Calculated properties

ordered RuSb$_{0.5}$As$_{1.5}$ [Pm], at 300 K by DFT (r2SCAN) -> median heat-carrier MFP 48 nm, thermal-conductivity-weighted median phonon group velocity 2.6 km/s, median τ of heat-carrying phonons 19 ps
K$_{2}$Ca$_{2}$PoO$_{6}$ [C2/m] by DFT (r2SCAN) -> first-neighbor distance r(Po–O) 2.06 Å, first-neighbor distance r(Ca–O) 2.35 Å, first-neighbor distance r(K–O) 2.74 Å
Ga$_{4}$N$_{3}$As [P3m1] by N12 -> average volume per atom 13.6 Å³ per atom
Zn$_{2}$SnGeN$_{4}$ [Pmn2$_{1}$] by r2SCAN shifted to the HSE06 gap -> long-wavelength refractive index 2.36, high-frequency dielectric constant 5.59, refractive index at a wavelength of 589 nm 2.61, long-wavelength birefringence 0.037, optical birefringence at 589 nm 0.034, absorption threshold for vertical transitions at α = 1 μm⁻¹ 2.01 eV
amorphous In0.1429Ga0.1429Zn0.1429O0.5714, Re(Ga) defect by hybrid DFT (HSE06) (remark: this method missed its lab check; a learned potential made the glass; only 2 of 6 sites gave a value) -> standard deviation of the site distribution of vertical levels for the -1 to 0 transition, referenced to the valence band top 0.04 eV
Rb2AgBr3Cl [Amm2] by r2SCAN+rVV10 -> c-axis electron effective mass 1.4 m_e, effective electron mass in the b direction 3.1 m_e
Al$_{3}$As$_{2}$Sb [P6$_{3}$mc] by DFT-PBEsol -> speed of sound (shear waves, polycrystal) 2.934 km/s, Debye characteristic temperature from elastic data 333.4 K
cadmium iodide CdI [R3m], bands: hse06, direction: fastest, kelvin: 300, field: 100, length: 50, screening: 0.0362 by ensemble Monte Carlo (on r2SCAN's valleys corrected by HSE06, with an input set by hand) (remark: with an input chosen by hand) -> electron v$_{avg}$ from x = 0 to 50 nm under an applied field of 100 kV/cm 1.05 10⁷ cm/s, electron drift mobility in the field direction from Monte Carlo simulation 370 cm²/Vs